DFT results

compound, symmetry, functional, result
CoCrO3, R32, GGA-PBE, unit cell volume (hexagonal axes) 276.3 Å³; number of formula units Z 6
barium dysprosium selenide BaDy2Se4, Pnma, r²SCAN+rVV10, unit cell volume (Z = 4) 798.6 Å³
BaAuSi, P-6m2, PET-OMat-S (machine-learned potential), unit cell volume 82.78 Å³; number of formula units Z 1
intermetallic Cr2Ru3Ga, P4/mmm, GGA-PBEsol, unit cell volume 77.34 Å³; number of formula units Z 1